RuPt$_2$Al$_4$ (#166) | r2SCAN meta-GGA | 400–700 nm absorption cross section per volume of a sphere in water in the small-particle limit: 18 μm²/μm³ | 700–1350 nm absorption cross section per volume of a sphere in water in the small-particle limit: 8.1 μm²/μm³
Na$_2$PbSiSe$_4$ (#121) | LAK | harmonic average of the effective mass of holes over crystal directions: 0.447 m0 | median optical transition energy: 4.885 eV
GeF$_3$ (#148) | r2SCAN meta-GGA | bandgap (r2SCAN, SOC not included): 4.80 eV
CoAuSe$_2$ (#166) | r2SCAN with spin–orbit coupling (remark: The undoped crystal's own electrons and holes change the coefficient by 10 μV/K or more up to 10²⁰ per cm³ at 300 K, up to 10²⁰ at 600 K and up to 10²¹ at 900 K, and the second set's often at heavier doping and lower temperature too. Those values, of which some even have their sign reversed, hang on the overlap, and on giving electrons and holes the same relaxation time. r2SCAN can close a real gap. HSE06 gives these bands a gap of 0.36 eV) | thermoelectric power of the undoped crystal at 300 K with density-of-states scattering: -3 μV K⁻¹ | thermoelectric power of the undoped crystal at 600 K with density-of-states scattering: -5 μV K⁻¹ | thermoelectric power of the undoped crystal at 900 K with density-of-states scattering: -10 μV K⁻¹